Fe₆Al₂N [P4/mmm]; PET-OMat-S (machine-learned potential); cell volume (9 atoms): 99.61 Å³
CaZnO₂ [P3m1]; GGA-PBEsol; volume of the unit cell (Z = 1): 57.94 Å³
spinel dicobalt silicate; rigid-ion Morse (force field); cell volume V: 542.8 Å³; number of formula units Z: 8
KAlF4 [P21/m]; r²SCAN; volume of the unit cell: 326.6 Å³; number of atoms in the cell: 24